{"formula": "monoclinic ZnGd₂O₄", "sg": "#12", "xc": "r2SCAN meta-GGA", "K0 [GPa]": 125}
{"formula": "In3SbS4", "sg": "Pmn21", "xc": "r2SCAN+rVV10", "density ρ [g/cm3]": 4.83, "formation energy with respect to competing phases [meV/atom]": 24, "E_coh [eV/atom]": 3.52}
{"formula": "orthorhombic GaCo₂F₇", "sg": "#20", "xc": "r2SCAN+U", "theoretical smallest direct band-gap energy Eg,dir [eV]": 3.85}
{"formula": "orthorhombic SnPbRb₂O₄", "sg": "#31", "xc": "r2SCAN meta-GGA", "E_above_hull [meV/atom]": 77, "E_coh [eV/atom]": 3.92, "density ρ [g/cm3]": 5.33, "formation enthalpy with spin-orbit coupling [eV/atom]": -1.524}
{"formula": "monoclinic ZnMgCdS₃", "sg": "#9", "xc": "HISS", "theoretical band-gap energy [eV]": 3.7}
{"formula": "Y3Sc2Cu3", "sg": "Immm", "xc": "r2SCAN meta-GGA", "plasma energy ħω_p [eV]": 3.4, "rms electron speed at EF [×10⁶ m/s]": 0.34, "spin-summed Fermi-level DOS [per eV per atom]": 0.85, "electron–phonon coupling constant λ": 0.51, "transport EPC parameter": 0.54, "median phonon energy weighted by α_tr²F(ω)/ω [meV]": 13}
{"formula": "tetragonal Au₃Ir₂", "sg": "#139", "xc": "r2SCAN meta-GGA", "density ρ [g/cm3]": 20.03, "formation energy with respect to competing phases [meV/atom]": 437, "E_coh [eV/atom]": 4.47, "DOS at EF [per eV per atom]": 0.69}
{"formula": "cubic Bi₅AgS₈", "sg": "#216", "xc": "HSE06 hybrid DFT", "E_form [eV/atom]": -0.3}